DFT results

Crystal  Space group  Case  observed  Method  Remark  Result
BaZnGa  Cmce  -  -  DFT-r2SCAN  -  n(Ga 4p) per atom summed over filled states 3.1; centre of gravity of the occupied Ga 4p states with respect to the Fermi energy -1.65 eV
antifluorite rubidium sulfide  -  -  formation enthalpy = -361 kJ/mol (298 K)  DFT-r2SCAN  -  ΔHf -1.21 eV per atom
Sr₂CaGeN  P4/mmm  -  -  r2SCAN+rVV10  -  real permittivity ε′ at 633 nm 4.4; ε″(633 nm) 1.7
wurtzite copper(I) iodide  P6₃mc  -  CuI (F-43m): band gap = 3.0 eV, band gap = 3.1 eV (approximate value)  r2SCAN+rVV10  -  calculated Eg (direct) 1.73 eV; calculated Eg (with SOC) 1.57 eV
Hf4VN4  I4/m  (100) surface, 10.3 Å film  -  PBEsol+DMFT  -  largest local d moment surviving at long times in the paramagnet 0.821 Bohr magnetons; largest instantaneous d-shell moment m_inst 1.979 Bohr magnetons; quasiparticle mass enhancement 1.496
C15H13F  Cc  H vacancy, site 4a at 0.3 0.29 0.17, in equilibrium with the phases into which the crystal would decompose  -  r2SCAN+rVV10 with HSE06 band edges  -  formation energy for EF in the middle of the band gap 1.04 eV
CuRh₂Se₂S₂  F4̄3m  -  -  DFT-HSE06  -  calculated band-gap energy 0.00 eV
Mg2CuAu4Sn  R-3m  -  -  DFT-r2SCAN  -  reflectivity (450 nm) 72 %; reflectivity (550 nm) 75 %; reflectivity (633 nm) 73 %; reflectivity (650 nm) 73 %
AgSc(SeO₃)₂  Pnma  -  -  DFT-r2SCAN  -  ΔHf -1.53 eV per atom
LiCaPaF₈  I4̄  -  -  DFT-r2SCAN  -  ρ 4.74 g/cm³; signed distance to the hull of all other phases (positive above) 0 meV/atom; cohesive energy 5.50 eV per atom
Cs2S  Fm-3m  -  Cs2S (Pnma): density = 4.19 g/cm³ (direct density measurement), cohesive energy = 188.6 kcal/mol  DFT-r2SCAN  -  ρ 3.64 g/cm³; signed distance to the hull of all other phases (positive above) -160 meV/atom; cohesive energy 2.67 eV per atom
Sr2IrIn2  C2/m  -  -  DFT-r2SCAN  -  elastic modulus c11 57.3 GPa; elastic modulus c12 33.1 GPa; elastic modulus c13 25.6 GPa; elastic modulus c22 56.8 GPa; elastic modulus c23 44.6 GPa; elastic modulus c33 82.9 GPa
Na₂GeN₂  I4/mmm  +0.75% (100) biaxial strain  -  DFT-HSE06  -  minimum optical phonon frequency ω_min at the Γ point (imaginary modes negative) 98.24 cm^-1
NpSe3  P21/m  -  -  DFT-HSE06  -  calculated band-gap energy 0.97 eV
Cu(110)/As₂Se₃(010) interface  -  -  -  r2SCAN+rVV10  -  shortest nearest-neighbor distance across the interface 2.30 Å; interface dipole potential step ΔV -0.726 eV
V₂CGe  R3m  neutral vacancy on the C sublattice, supercell size: 28 atoms, reference: pure elements  -  TM  doubtful: it includes the strain energy of another functional's geometry  formation energy 1.87 eV